Simulation summary

## In2Na2GeS6 (space group Cc)
revPBE+D3 results
unit cell volume (44 atoms): 1064 Å³